Computed values

## monoclinic chlorate of potash [P2$_1$/m, monoclinic]
r2SCAN+rVV10 results
conventional cell volume: 162.8 Å³
number of formula units Z: 2
volume per atom: 16.28 Å³

## MgBeSe2 [P-4m2]
PET-OMAD-S (machine-learned potential) results
conventional cell volume (4 atoms): 84.64 Å³
volume per atom: 21.16 Å³

## tetragonal LaRu$_2$Si$_2$N [I4/mmm, tetragonal]
DFT-HSE06 results
conventional cell volume (12 atoms): 190.0 Å³

## hexagonal zirconium nitride [P$\bar{6}$2m, hexagonal]
DFT-HSE06 results
conventional cell volume (6 atoms): 78.09 Å³
volume per atom: 13.02 Å³

## triclinic Na$_2$YAuI$_5$Br [P1, triclinic]
r2SCAN+D3(BJ)-ATM results
conventional cell volume: 363.4 Å³
number of formula units Z: 1

## tetragonal HfTaGa$_6$ [P4/mmm, tetragonal]
DFT-r2SCAN results
conventional cell volume (Z = 1): 129.0 Å³
volume per atom: 16.13 Å³

## rock-salt barium selenide
DFT-r2SCAN results
conventional cell volume (Z = 4): 293.7 Å³

## monoclinic AgCuIn$_2$Se$_4$ [C2, monoclinic]
DFT-PBEsol results
conventional cell volume (Z = 2): 421.5 Å³